First-principles data

formula; symmetry; system; method; remark; result
orthorhombic barium titanium oxide; -; point defect Cl(O), site 4e at 0.5 0.24 0.27; DFT-HSE06; "further charges may be stable; By its imaginary polar vibration the perfect crystal would distort at 0 K, and these numbers are for the undistorted form"; "transition level above valence band (+1/0) 3.36 eV; transition level below conduction band (+1/0) 0.55 eV"
Zn2As2O7 (zinc pyroarsenate); C2/c, no. 15; point defect Eu(Zn), site 8f at 0.16 0.32 0.17; r2SCAN with HSE06 band edges; -; "transition level above valence band (+1/0) 3.13 eV; transition level below conduction band (+1/0) 1.06 eV"
Sr6ScAlB6O18; R-3, no. 148; point defect N(O), site 18f at 0.03 0.88 0.14; DFT-HSE06; -; "transition level above valence band (+1/0) 0.90 eV; transition level below conduction band (+1/0) 5.99 eV; transition level above valence band (0/-1) 2.74 eV; transition level below conduction band (0/-1) 4.15 eV"
Ta2Sb2S7; Imm2, no. 44; point defect Cl(S), site 4d at 0 0.39 0.58; DFT-HSE06; further charges may be stable; "transition level above valence band (+1/0) 0.64 eV; transition level below conduction band (+1/0) 0.01 eV"
ZnBr2; I41/acd; interstitial Cu; r2SCAN+rVV10 with HSE06 band edges; -; transition level above valence band (+1/-1) 3.54 eV
SmSeO3Cl; Pnma, no. 62; point defect H(i); DD-RSH-CAM; 4f levels left out; "transition level above valence band (+1/0) 4.56 eV; transition level below conduction band (+1/0) 3.37 eV; transition level above valence band (0/-1) 5.12 eV; transition level below conduction band (0/-1) 2.82 eV"
Ba3In2P4; C2/c; Ba vacancy, site 4e at 0 0.1 0.25; r2SCAN+rVV10 with HSE06 band edges; -; "transition level above valence band (+4/+2) 0.16 eV; transition level below conduction band (+4/+2) 1.66 eV; transition level above valence band (+2/0) 0.28 eV; transition level below conduction band (+2/0) 1.54 eV; transition level above valence band (0/-2) 0.39 eV; transition level below conduction band (0/-2) 1.43 eV"
monoclinic ZrO2; P21/c; Hf on Zr's site next to a vacancy of Zr; DFT-HSE06; "the host may rearrange around Hf_Zr–v_Zr(0); the host may rearrange around Hf_Zr–v_Zr(-1); Hf_Zr–v_Zr can rearrange into a lower defect"; "transition level above valence band (0/-1) 1.95 eV; transition level below conduction band (0/-1) 3.26 eV"
CuPdSbS3; P212121; interstitial H; DFT-HSE06; -; "transition level above valence band (+1/-1) 1.08 eV; transition level below conduction band (+1/-1) 0.26 eV"
rhombohedral AgBiSe2; R-3m; Sr on Ag's site; r2SCAN with HSE06 band edges; further charges may be stable; "transition level above valence band (+1/0) 0.72 eV; transition level below conduction band (+1/0) 0.00 eV"
Nd4Na5Si4O16F; I-4, no. 82; point defect v(Nd); r2SCAN with HSE06 band edges; "further charges may be stable; 4f levels left out"; "transition level above valence band (0/-1) 1.15 eV; transition level below conduction band (0/-1) 5.18 eV; transition level above valence band (-2/-3) 2.61 eV; transition level below conduction band (-2/-3) 3.71 eV"
Ag2P3; C2/m, no. 12; point defect H(i); r2SCAN with HSE06 band edges; -; "transition level above valence band (+1/0) 1.00 eV; transition level below conduction band (+1/0) 0.02 eV"